[PET-MAD-S 1.6 (machine-learned potential)] Cd4IrAuIn2 (P-6m2, hexagonal): unit cell volume (Z = 1) = 164.7 Å³, volume per atom = 20.59 Å³
[SevenNet-0 (machine-learned potential)] Li8HfO6 (R-3, rhombohedral): unit cell volume (hexagonal axes) = 408.9 Å³, number of formula units Z = 3
[PBEsol] K2InBiI6 (Fm-3m, cubic): unit cell volume = 1875 Å³, number of formula units Z = 4
[PET-OMat (a learned potential that was trained on PBE), at its own relaxed structure and not DFT's] B2 LaMg (Pm-3m, cubic): unit cell volume (2 atoms) = 62.52 Å³, volume per atom = 31.26 Å³
[MACE-MPA-0 (machine-learned potential)] Ta2CrAg (P4/mmm, tetragonal) (remark: doubtful: it relaxed to a cell whose proportions differ from the given one's by over 8%): unit cell volume (4 atoms) = 66.36 Å³
[LDA] Al3B3N5As (Amm2, orthorhombic): unit cell volume = 271.6 Å³, number of atoms in the cell = 24
[PET-OMAD-S (machine-learned potential)] In4BP5 (Cm, monoclinic): unit cell volume = 439.7 Å³, number of atoms in the cell = 20
[r²SCAN] GeO2 (I-42d, tetragonal): unit cell volume = 192.0 Å³, number of atoms in the cell = 12
[r²SCAN] Zr2Ir3Pt3 (Pmmm, orthorhombic): unit cell volume (Z = 1) = 126.4 Å³
[r²SCAN] BaPt3Ga4 (P4/mmm): unit cell volume (Z = 1) = 159.0 Å³
[PBEsol0] HfO2 (Pca21): unit cell volume = 130.6 Å³, number of formula units Z = 4
[AM05] Si4GeSn3 (P2, monoclinic): unit cell volume = 204.2 Å³, number of formula units Z = 1
[PBEsol] InAlSb2 (R3m): unit cell volume (hexagonal axes, 12 atoms) = 382.5 Å³, volume per atom = 31.88 Å³
[PBEsol] CuNi7 (Fm-3m): unit cell volume = 335.3 Å³, number of atoms in the cell = 32
[PBEsol] Sc5ZrIn4 (P4/mmm): unit cell volume (Z = 1) = 218.7 Å³
[r2SCAN+rVV10] ordered Rb1.5Na0.5CeSe3 (C2/m, monoclinic): unit cell volume (24 atoms) = 754.3 Å³, volume per atom = 31.43 Å³
[MACE-MPA-0 (machine-learned potential)] TiVFe2 (P4/mmm): unit cell volume (Z = 1) = 49.43 Å³
[rev-vdW-DF2] Mo6RuNi (Pm-3, cubic): unit cell volume = 118.7 Å³, number of atoms in the cell = 8, volume per atom = 14.84 Å³
[r²SCAN] Fe5CoGa2 (Pbam, orthorhombic): unit cell volume (16 atoms) = 193.1 Å³, volume per atom = 12.07 Å³
[r2SCAN+D4] Zr4N3Cl2 (P-3m1): unit cell volume (9 atoms) = 136.4 Å³
[r2SCAN0] wurtzite MgTe (P63mc, hexagonal): unit cell volume = 133.9 Å³, number of formula units Z = 2, volume per atom = 33.48 Å³
[r²SCAN] ordered InP0.4Sb0.6 (Imm2, orthorhombic): unit cell volume (20 atoms) = 621.8 Å³
[r2SCAN0] skutterudite PrRu4P12: unit cell volume = 515.1 Å³, number of formula units Z = 2, volume per atom = 15.15 Å³
[rev-vdW-DF2] RbAg5 (P6/mmm, hexagonal): unit cell volume (6 atoms) = 137.1 Å³, volume per atom = 22.85 Å³
[LDA] Ga2NP (Pmn21, orthorhombic): unit cell volume (Z = 2) = 120.3 Å³
[vdW-DF2] WNi3 (I4/mmm, tetragonal): unit cell volume (8 atoms) = 102.2 Å³
[HSE06] K2Ga2O(BO3)2 (P321, trigonal): unit cell volume = 563.2 Å³, number of atoms in the cell = 39, volume per atom = 14.44 Å³
[PBE] H4AsF (P63mc, hexagonal): unit cell volume (12 atoms) = 322.3 Å³
[PBEsol] CuInSnTe3Se (P1, triclinic): unit cell volume = 211.1 Å³, number of atoms in the cell = 7, volume per atom = 30.16 Å³
[PET-MAD-S 1.6 (machine-learned potential)] rhombohedral BaTiO3: unit cell volume (hexagonal axes) = 195.5 Å³, number of atoms in the cell = 15, volume per atom = 13.04 Å³
[MACE-MPA-0+D3(BJ) (machine-learned potential)] Ba3W2O9 (R-3m): unit cell volume (hexagonal axes) = 612.3 Å³, number of atoms in the cell = 42, volume per atom = 14.58 Å³
[MACE-MPA-0 (machine-learned potential)] WN (I41md, tetragonal): unit cell volume (8 atoms) = 81.02 Å³, volume per atom = 10.13 Å³